Formula	Space group	Functional	Result
Mn3NaCl8	No. 12	HSE06	largest absolute integrated magnetization in any Mn atomic sphere 4.47 Bohr magnetons
CoGdSrO4	No. 107	HSE06	largest absolute integrated magnetization in any Gd atomic sphere 6.88 Bohr magnetons
MoCu3La4O12	No. 11	HSE06	largest absolute integrated magnetization in any Cu atomic sphere 0.68 Bohr magnetons; largest absolute integrated magnetization in any O atomic sphere 0.13 Bohr magnetons
InMnNaF6	No. 102	HSE06	largest absolute integrated magnetization in any Mn atomic sphere 4.28 Bohr magnetons
VZrSr2O6	No. 2	HSE06	largest absolute integrated magnetization in any V atomic sphere 0.77 Bohr magnetons
Mn(N2H5)2(SO4)2	P-1	HSE06	largest absolute integrated magnetization in any Mn atomic sphere 4.29 Bohr magnetons
AgRb3F8	No. 186	HSE06	largest absolute integrated magnetization in any F atomic sphere 0.42 Bohr magnetons; largest absolute integrated magnetization in any Ag atomic sphere 0.20 Bohr magnetons
C12H9Cl2CuN3S	No. 9	HSE06	largest absolute integrated magnetization in any Cu atomic sphere 0.68 Bohr magnetons